- hexagonal SrAgSb (P6$_{3}$/mmc): r2SCAN+rVV10 zz component of the Sb electric-field-gradient tensor in its principal axis system -12.6 ×10²¹ V/m², η of the EFG at Sb 0.00, absolute value of eQV_zz/h at the antimony nucleus 165 MHz, highest Sb NQR frequency 49.6 MHz
- monoclinic Cd$_{3}$Zn$_{2}$STe$_{4}$ (Cm), (010) in-plane biaxial strain of -3.6%: PET-MAD-S 1.6 (machine-learned potential) lowest zone-center optical phonon frequency (negative if imaginary) 29.61 cm⁻¹
- Rb2Pd3S4 (Fmmm), at 300 K: r2SCAN meta-GGA heat-carrier mean free path (median) 8.9 nm, median phonon group velocity (heat-carrying modes) 1.7 km s⁻¹, median τ of heat-carrying phonons 5.5 ps
- monoclinic C$_{13}$H$_{14}$Cl$_{2}$N$_{4}$OZn (P2/c): r2SCAN+rVV10 absolute value of eQV_zz/h at the oxygen nucleus 7.58 MHz, highest O NQR frequency 2.04 MHz, zz component of the Cl electric-field-gradient tensor in its principal axis system 11.5 ×10²¹ V/m², η of the EFG at Cl 0.10, absolute value of eQV_zz/h at the chlorine nucleus 22.6 MHz, highest Cl NQR frequency 11.3 MHz
- orthorhombic Na$_{3}$Ca$_{2}$TaO$_{6}$ (Fddd), conduction electrons: HSE06 + SOC S (300 K, doping 1e+18 cm⁻³) -525 μV/K, S (300 K, doping 1e+19 cm⁻³) -329 μV/K, S (300 K, doping 1e+20 cm⁻³) -159 μV/K, S (300 K, doping 1e+21 cm⁻³) -74 μV/K
- orthorhombic Sr$_{2}$ZnBiSb (Cmc2$_{1}$): r2SCAN and r2SCAN+rVV10 static ε$_{r}$ 18.3
- monoclinic ZnBeVBO$_{6}$ (C2), temperature: 300, grain: 20: HSE06 hybrid DFT BTE-calculated κ$_{latt}$ in the direction of easiest heat flow at 300 K (DFT-HSE06) 15.22 W/(m·K), average isotopically pure lattice thermal conductivity at 300 K (BTE, HSE06) 12.19 W/(m·K), relative weight of the four-phonon channel in the scattering of phonons that carry heat, from HSE06-based Boltzmann transport at 300 K 5.5 %, HSE06 BTE mean free path Λ$_{50}$ at 50% thermal conductivity accumulation at 300 K 75.7 nm, lattice thermal conductivity along the a axis at 300 K from the Boltzmann transport equation with HSE06 15.20 W/(m·K), b-axis lattice thermal conductivity at 300 K (HSE06, phonon BTE) 10.81 W/(m·K)
- trigonal CaTiTeO$_{6}$ (P312): r2SCAN meta-GGA bandgap (r2SCAN, SOC not included) 3.08 eV
- hexagonal Ti$_{3}$MnRh$_{2}$Ga$_{3}$ (P-62m): r2SCAN meta-GGA single-crystal elastic constant C11 307 GPa, single-crystal elastic constant C12 138 GPa, single-crystal elastic constant C13 105 GPa, single-crystal elastic constant C33 251 GPa, single-crystal elastic constant C44 56.5 GPa
- rutile tin dioxide, Nb$_{Sn}$-Zn$_{Sn}$ complex: HSE06 hybrid DFT (remark: the host may rearrange around Zn_Sn(+2)) binding energy E$_{b}$ (E$_{F}$ at the VBM, energy cost of separating the pair) 0.06 eV
- rhombohedral Li$_{3}$Ta$_{8}$Ir$_{8}$Ga$_{3}$Sn$_{5}$ (R3m): r2SCAN meta-GGA cell volume per atom 17.4 Å³ per atom
- Pm-3m NdCd(100) on I4/m Ba2CaWO6(110): r2SCAN+rVV10 (remark: this method failed a lab check: work of separation) work of separation (WoS) 2.00 J m-2
- triclinic Cu$_{3}$Co$_{3}$Te$_{2}$O$_{16}$ (P1): r2SCAN+U electron band mass 13.00 mₑ
- BaSr3Cu8(BO3)8 (P222): r2SCAN shifted to the HSE06 gap long-wavelength limit of the optical refractive index n$_{∞}$ 1.73, electronic dielectric constant 3.00, 589 nm refractive index 1.76, birefringence in the long-wavelength limit 0.210, optical anisotropy Δn (589 nm) 0.243, Abbe number 30
- orthorhombic Fr$_{3}$FeBr$_{5}$ (Ibam): r2SCAN+U+rVV10 magnetic moment 0.44 μB/atom
- monoclinic Cu$_{2}$Ga$_{2}$Te$_{3}$Se (C2): HSE06 + SOC undoped Seebeck coefficient at 600 K in the density-of-states scattering model -956 μV/K, undoped Seebeck coefficient at 900 K in the density-of-states scattering model -617 μV/K
- triclinic C$_{10}$H$_{28}$Cl$_{4}$P$_{4}$Si (P-1): r2SCAN+rVV10 single-crystal elastic constant C45 1.0 GPa, single-crystal elastic constant C46 -1.8 GPa, single-crystal elastic constant C56 -1.4 GPa
- Cu3FeS4 (P-43m), at 300 K: r2SCAN meta-GGA heat-carrier mean free path (median) 120 nm, median phonon group velocity (heat-carrying modes) 2.1 km s⁻¹, median τ of heat-carrying phonons 61 ps
- monoclinic Ca$_{2}$YRuO$_{6}$ (Pc): r2SCAN meta-GGA antiferromagnetic ordering temperature 15 K, magnetic transition temperature (MFA) 33 K, Weiss constant θ -89 K, bandwidth of the spin-wave dispersion 7.2 meV, highest magnon speed 3.4 km s⁻¹, lowest magnon velocity 2.7 km s⁻¹ [experiment: Ca2YRuO6 (double perovskite, P21/c): Néel temperature 14 K]
- weberite-type Ag$_{2}$MgCrF$_{7}$ (Imma): r2SCAN+U B$_{0}$ 82 GPa
- tetragonal SrPdPtGa$_{2}$ (P4/nmm): r2SCAN meta-GGA free-carrier plasma energy without interband screening 4.78 eV, minimum unscreened ħω_p over polarizations 3.32 eV, lowest-energy plasmon 11.88 eV, localized surface plasmon resonance quality factor −ε$_{1}$/ε$_{2}$ at 633 nm 0.75, solar-weighted absorptance of an optically thick sample 32 %, VLT (10 nm film) 35 %
- monoclinic SrLaAgS$_{3}$ (P2$_{1}$/m), 300 K: r2SCAN+rVV10 heat-carrier mean free path (median) 14 nm, median phonon group velocity (heat-carrying modes) 2.1 km s⁻¹, median τ of heat-carrying phonons 6.9 ps
- Pd2CuAu2 (C2/m): r2SCAN meta-GGA Drude plasma frequency 5.17 eV, rms Fermi velocity ⟨v_F²⟩^(1/2) 6.84 ×10⁵ m/s, ρλ 13.6 ×10⁻¹⁶ Ω m², lowest Drude plasma frequency 4.85 eV, maximum plasma energy ħω_p 5.37 eV, ρλ product along the best axis 13.2 ×10⁻¹⁶ Ω m²
- orthorhombic Cd$_{5}$BeS$_{4}$Se$_{2}$ (Pmm2): DFT (PBEsol) electron band mass 0.12 mₑ
- orthorhombic Pd$_{8}$Al$_{2}$Ge (Immm): r2SCAN meta-GGA 4p orbital population per Ge atom (occupied states) 2.6, band center ε_4p − E$_{F}$ of occupied Ge states -4.42 eV
- triclinic V$_{2}$AgO$_{6}$ (P-1): HSE06 hybrid DFT largest single-site spin moment (m$_{max}$) 0.533 Bohr magnetons
- monoclinic La$_{6}$AsP$_{3}$Se$_{2}$ (C2), (100) in-plane biaxial strain of +1.6%: DFT (PBEsol) electronic density of states near the Fermi level (within about 0.4 eV) 0.347 states/eV per atom, ΔE vs. the undeformed cell 4.965 meV/atom, avg. in-plane stress (+ = tension) 1.805 GPa
- rhombohedral InGa$_{4}$PAs$_{4}$ (R3m), (0001) in-plane biaxial strain of -0.75%: HSE06 hybrid DFT strain component in the direction normal to (0001) 0.341 %
- Pnma NiSi(001) on Ia-3 Mg3P2(110): r2SCAN+rVV10 (remark: this method failed a lab check: work of separation) work of separation (WoS) 1.64 J m-2
- HfInH (P-6m2): r2SCAN meta-GGA zz component of the Hf electric-field-gradient tensor in its principal axis system 27.3 ×10²¹ V/m², η of the EFG at Hf 0.00, absolute value of eQV_zz/h at the hafnium nucleus 2226 MHz, highest Hf NQR frequency 477 MHz, zz component of the In electric-field-gradient tensor in its principal axis system -23.1 ×10²¹ V/m², η of the EFG at In 0.00
- rhombohedral KNa$_{2}$BiBr$_{6}$ (R3), Zn$_{Na}$ defect (site 2 of 2), on 1 of 6 sublattice sites: HISS calculated largest eigenvalue gap in the neighborhood of the Fermi level 2.525 eV, calculated electronic gap between occupied and empty levels 1.295 eV, total spin moment per cell 1 Bohr magnetons, largest single-site spin moment (m$_{max}$) 0.452 Bohr magnetons
- Ga4N2PAs (Cm), neutral As interstitial, 32-atom cell: HSEsol electronic density of states near the Fermi level (within about 0.4 eV) 0.133 states/eV per atom